Computed values

r2SCAN predicts that AcRuIrGe$_2$ (space group No. 119) has a real part of the relative permittivity at 633 nm of 6.7 and an optical dielectric constant (imaginary part, 633 nm) of 15.